Calculated properties

| crystal | symmetry | system | theory | remark | result |
|---|---|---|---|---|---|
| CuMgInTe3 | Cm, no. 8 | hole carriers | HSE06 + SOC | - | maximum S²σ/τ at 300 K for abs(S) ≥ 100 μV/K 5.9 ×10¹⁰ W/(m K² s) |
| Na3BiO3 | I-43m, no. 217 | negative charge carriers (e⁻) | HSE06 + SOC | The electrons are so heavy that they may hop rather than move in bands, which the calculation assumes | (PF/τ)_max (300 K) 4.5 ×10¹⁰ W/(m K² s); (PF/τ)_max (600 K) 3.6 ×10¹⁰ W/(m K² s); (PF/τ)_max (900 K) 3.4 ×10¹⁰ W/(m K² s) |
| CaSn2O3 | Pnma | electrons | HSE06 + SOC | - | (PF/τ)_max (300 K) 3.9 ×10¹⁰ W/(m K² s); (PF/τ)_max (600 K) 10 ×10¹⁰ W/(m K² s); (PF/τ)_max (900 K) 17 ×10¹⁰ W/(m K² s) |
| SrCu2O2 | I41/amd, no. 141 | negative charge carriers (e⁻) | r2SCAN + SOC | - | (PF/τ)_max (300 K) 12 ×10¹⁰ W/(m K² s); (PF/τ)_max (600 K) 33 ×10¹⁰ W/(m K² s); (PF/τ)_max (900 K) 58 ×10¹⁰ W/(m K² s) |
| KSn2Cl5 | I4/mcm, no. 140 | hole carriers | r2SCAN + SOC | - | (PF/τ)_max (300 K) 14 ×10¹⁰ W/(m K² s); (PF/τ)_max (600 K) 20 ×10¹⁰ W/(m K² s); (PF/τ)_max (900 K) 20 ×10¹⁰ W/(m K² s) |
| CuAlTeSe | Cc, no. 9 | hole carriers | HSE06 + SOC | - | (PF/τ)_max (300 K) 8.0 ×10¹⁰ W/(m K² s); (PF/τ)_max (600 K) 28 ×10¹⁰ W/(m K² s); (PF/τ)_max (900 K) 48 ×10¹⁰ W/(m K² s) |
| Sr3MoO6 | P21/c | electrons | r2SCAN + SOC | - | (PF/τ)_max (300 K) 12 ×10¹⁰ W/(m K² s); (PF/τ)_max (600 K) 27 ×10¹⁰ W/(m K² s); (PF/τ)_max (900 K) 32 ×10¹⁰ W/(m K² s) |
| Ca2LaTaN4 | Pmn21, no. 31 | hole carriers | r2SCAN + SOC | - | (PF/τ)_max (300 K) 8.6 ×10¹⁰ W/(m K² s); (PF/τ)_max (600 K) 21 ×10¹⁰ W/(m K² s); (PF/τ)_max (900 K) 28 ×10¹⁰ W/(m K² s) |